Computed values

At the DFT (r2SCAN) level, ErO4Pa in P4/mmm, tetragonal shows a bulk modulus of 218 GPa. At the hybrid DFT (HSE06) level, a neutral Te vacancy (4-fold site) in Cd2HgTe3 in C2 (24-atom cell, from the pure elements) (remark: doubtful: it includes the strain energy of another functional's geometry) shows a formation energy of 1.69 eV. According to r2SCAN+rVV10, Ag5Cd7La in Imm2, orthorhombic has a volume of 20.4 Å³/atom. At the hybrid DFT (HSE06) level, the Ti-Sr pair (Ti_{Hf}–Sr_{Hf}) in monoclinic HfO2 (remark: the host may rearrange around Sr_Hf–Ti_Hf(0); the host may rearrange around Sr_Hf(0)) shows a binding energy (positive if they attract) (between neutral defects) of 0.85 eV. According to DFT (r2SCAN), K2O8PdS2 in P-1, triclinic (at 300 K) has a median speed (heat carriers along the best direction) of 2.1 km/s. According to DFT (r2SCAN), Pu in P63/mmc has a magnetic moment of 0.00 μB/atom. According to DFT (r2SCAN), CaScSe2 in R-3m, rhombohedral has an absorption of a small sphere in water (400 to 700 nm) of 9.6 μm²/μm³ and an absorption of a small sphere in water (700 to 1350 nm) of 25 μm²/μm³. At the DFT (r2SCAN) level, Ge2IrLaPd in P4/nmm, tetragonal shows a mean Bader charge (La) of 1.63 e, a mean Bader charge (Ir) of -1.28 e, a mean Bader charge (Pd) of -0.59 e and a mean Bader charge (Ge) of 0.12 e. At the DFT (LDA) level, CdI2-type Te2Zr (remark: without LO-TO splitting) shows a highest zone-center phonon of 223 cm-1. At the r2SCAN+rVV10 level, the (100) surface of crednerite CuMnO2 shows a surface ionization energy of 5.11 eV. At the DFT (r2SCAN) level, Ca3Si2P4 in P21/c shows an elastic constant (C11) of 111 GPa, an elastic constant (C12) of 28.8 GPa, an elastic constant (C13) of 39.6 GPa, an elastic constant (C22) of 114 GPa, an elastic constant (C23) of 38.3 GPa and an elastic constant (C33) of 119 GPa. At the DFT (LDA) level, CdFeRhSc in F-43m, cubic shows a density of states within about 0.2 eV of the Fermi level of 1.365 states/eV per atom, a mean Fermi velocity of 1.532 10⁵ m/s, a spin polarisation near the Fermi level of -84.11 %, a shear modulus (Hill average) of 50.92 GPa, a Young's modulus (Hill average) of 137.6 GPa and an elastic constant C11 of 189.9 GPa. At the DFT (r2SCAN) level, AlLa6Zn3 in P21/m, monoclinic shows a states at the Fermi level of 0.84 per eV per atom. At the r2SCAN+rVV10 with HSE06 band edges level, Li on Hg's site in CuHg2AlSe4 in I-4 (site 2c at 0 0.5 0.25, in the growth that favours it most) shows a formation energy with Fermi level at valence band top (charge 0) of 0.69 eV and a formation energy with Fermi level at valence band top (charge -1) of 0.71 eV. According to DFT (r2SCAN), TiFe4Au in F-43m has a reflectance (450 nm) of 55 %, a reflectance (550 nm) of 59 %, a reflectance (633 nm) of 61 % and a reflectance (650 nm) of 62 %. At the DFT (r2SCAN) level, Pt7Rh5 in C2/m, monoclinic shows a states at the Fermi level of 1.54 per eV per atom. According to HSEsol, MgRh2Ta in Fm-3m, cubic has a calculated band gap of 0.00 eV. At the DFT (r2SCAN) level, AsEu2MoO8 in I-4, tetragonal shows a volume of 13.1 Å³/atom. At the DFT (r2SCAN) level, wurtzite-derived Mg2N3Sb shows a static dielectric constant of 8.9. According to hybrid DFT (HSE06), ZnTe(110) on AgInSe2(110) (remark: not checked against measurements) has a valence offset (film less substrate) of 0.43 eV and a conduction offset (film less substrate) of 1.58 eV. According to r2SCAN+U, the (311) surface of spinel Co3O4 has a surface energy of 2.01 J/m2. At the hybrid DFT (HSE06) level, interstitial Ca in amorphous La2O3 (mean over sites) (remark: this method failed its lab check; a learned potential made the glass; the carrier often lies away from the defect) shows a transition level above valence band (+2/0) of 4.10 eV and a transition level below conduction band (+2/0) of 0.67 eV. According to DFT (PBEsol), NiAlP in F-43m has a lowest optical phonon at the zone centre (negative if imaginary) of 260.0 cm⁻¹, an electron-phonon coupling constant λ of 0.181 and an electrons' mean free path at 300 K of 13.95 nm. According to DFT (r2SCAN), amorphous SiN:H (51 at.% Si, 38 at.% N and 11 at.% H, ρ = 2.671 g/cm³) (remark: a learned potential made the glass) has a static dielectric constant of 10.823.